Calculated properties

According to r2SCAN, MgVB4 (space group Immm) has a ΔHf of -0.45 eV atom⁻¹. At the r2SCAN level, SrSbPO6 (space group P312) shows a softest optical mode frequency at q = 0 (negative if unstable) of 131.0 cm-1, a one-third of the trace of the high-frequency dielectric tensor of 3.189, a directionally averaged long-wavelength refractive index of 1.786 and a linear birefringence (e-ray index minus o-ray index) of -0.159. According to r2SCAN, a HfAu5(1 1 0) slab (space group C2/m) (d_slab = 14.4 Å) has an average DOS within approximately ±0.2 eV of the Fermi level of 0.376 states/eV per atom. At the HSE06 level, the Mg_In-F_O complex in cubic indium sesquioxide shows a (1+/0) level relative to the valence band maximum of 0.36 eV and a (1+/0) level's depth below the conduction band minimum of 2.24 eV. According to r2SCAN+rVV10, an As2SeS2(1 0 1) slab (space group P2_1/c) (half a layer of As2S2 termination above AsSeS) has a directionally averaged tensile surface stress of 0.1 N/m. At the r2SCAN level, Ba2WO5 (space group Pnma) shows an avg. on-site spring constant k of Ba of 100 N/m, an avg. on-site spring constant k of W of 666 N/m and an avg. on-site spring constant k of O of 197 N/m. According to r2SCAN, NbFeAs (space group Pnma) has a volume of 14.7 Å3/atom. According to HSE06+SOC, Si0.0625Ge0.9375/Si0.375Ge0.625 on Si0.25Ge0.75(001) has an electron barrier from Si0.0625Ge0.9375 into Si0.375Ge0.625 of -0.183 eV, a hole barrier from Si0.0625Ge0.9375 into Si0.375Ge0.625 of 0.273 eV, a calculated energy gap of Si0.0625Ge0.9375 of 0.778 eV and a calculated energy gap of Si0.375Ge0.625 of 0.869 eV.